formula  space group  system  method  remark  result
ZrIrBi  F-43m  -  LDA  -  conduction-band effective mass 0.12 m0
NbPdCu  #107  -  r2SCAN  -  Nb 4d partial density of states at the Fermi level per eV per Nb atom 1.30; Pd 4d partial density of states at the Fermi level per eV per Pd atom 0.28; Cu 3d partial density of states at the Fermi level per eV per Cu atom 0.19
Hf4BN3  #221  -  PBEsol with spin–orbit coupling  -  superconducting gap Δ 0.33 meV; relative spread of SC gap values 62 %; London penetration length 44 nm; coherence length 300 nm; phonon-enhanced Sommerfeld coefficient 7.9 mJ/(K² mol of formula units); Fermi-level density of states g(E_F) summed over spin 0.27 per eV per atom
TlCuAsO4  #15  temperature: 300 K  r2SCAN  -  median v_g of heat-carrying phonons along the direction of lowest κ 0.80 km/s; median relaxation time of heat-carrying phonons along the lowest-κ direction 6.5 ps
RuTe2  Pa-3  at 300 K  r2SCAN  -  κ_ph 17 W m⁻¹ K⁻¹; phonon thermal conductivity of the isotopically pure crystal 19 W m⁻¹ K⁻¹; polycrystalline lattice thermal conductivity (100 nm grain size) 9.8 W m⁻¹ K⁻¹; lattice contribution to the thermal diffusivity 9.6 mm²/s; isochoric heat capacity Cv 1.76 MJ/(m³ K); mode-heat-capacity-weighted average anharmonic linewidth as a percentage of frequency 0.21
Rb3La3HfTe8  #166  -  r2SCAN+rVV10  -  number of electrons in occupied 5s states per Te atom 1.8; occupied Te 5s band center relative to the valence band maximum -9.86 eV; number of electrons in occupied 5p states per Te atom 4.7; occupied Te 5p band center relative to the valence band maximum -1.48 eV
ZrTiCoPd  P4mm  -  PET-OMat-S (machine-learned potential)  without LO-TO splitting  highest phonon wavenumber at q = 0 (without LO–TO splitting) 251 cm^-1
PdTeO4  Pbcn  -  r2SCAN  -  average Bader volume per Pd atom 14.0 Å3; average Bader volume per Te atom 9.2 Å3; average Bader volume per O atom 12.2 Å3
Sr5Nb4O15  P-3m1  -  r2SCAN  -  number of electrons in occupied 4d states per Nb atom 2.6; occupied Nb 4d band center relative to the valence band maximum -3.52 eV; number of electrons in occupied 2p states per O atom 5.0; occupied O 2p band center relative to the valence band maximum -2.04 eV
antimonselite (diantimony triselenide)  -  point defect B_Sb, direct coordinates 0.03 0.25 0.17, Wyckoff symbol 4c  DD-RSH-CAM  further charges may be stable  (2-/0) level relative to the valence band maximum 1.12 eV; (2-/0) level's depth below the conduction band minimum 0.26 eV
HgAlBr4  #2  -  r2SCAN+rVV10  -  atomic volume 30.8 Å^3/atom
Tl6SBr4  #128  -  r2SCAN+rVV10  -  mean on-site force constant Φ_ii of Tl 31 N/m; mean on-site force constant Φ_ii of S 64 N/m; mean on-site force constant Φ_ii of Br 29 N/m